Computed values

HISS gives CaLa2Li3 (space group P4/mmm) a cell volume V of 189.2 Å³ and a number of atoms in the cell of 6. r2SCAN meta-GGA predicts that beta-zinc orthophosphate has a cell volume V of 606.3 Å³ and a number of formula units Z of 4.